First-principles data

Al4Cu2Ti3 (C2/m, no. 12); PBEsol; unit cell volume 266.3 Å³; number of formula units Z 2; volume per atom 14.79 Å³
PaNa3O4 (Cmmm, no. 65); r2SCAN; unit cell volume (16 atoms) 221.9 Å³; volume per atom 13.87 Å³
CeBaO2I (Cmcm, no. 63); r2SCAN+U; unit cell volume (20 atoms) 527.8 Å³
AlMn3B4 (Pmmm, no. 47); SevenNet-l3i5 (machine-learned potential) (remark: doubtful: it relaxed to a cell whose proportions differ from the given one's by over 8%); unit cell volume (Z = 1) 68.75 Å³; volume per atom 8.594 Å³
GaBi2SbTe6 (P1, no. 1); r2SCAN+rVV10; unit cell volume (20 atoms) 671.5 Å³
InGaNAs (Pmm2); PBE; unit cell volume (4 atoms) 77.78 Å³
boron subphosphide (R-3m, no. 166); SCAN; unit cell volume (hexagonal axes, Z = 6) 363.3 Å³
Ti3WNi2 (P4/mmm); r2SCAN; unit cell volume 85.62 Å³; number of formula units Z 1; volume per atom 14.27 Å³
Tl2GeCl4 (Aea2, no. 41); r2SCAN+rVV10; unit cell volume 825.2 Å³; number of atoms in the cell 28
Ga3InN3As (P3m1, no. 156); PBE; unit cell volume (Z = 1) 124.1 Å³; volume per atom 15.51 Å³
Pd5FeV4 (P4/m, no. 83); r2SCAN; unit cell volume (Z = 1) 142.1 Å³
CdZn2Mg3O6 (P31m, no. 157); SevenNet-0 (machine-learned potential); unit cell volume 155.9 Å³; number of atoms in the cell 12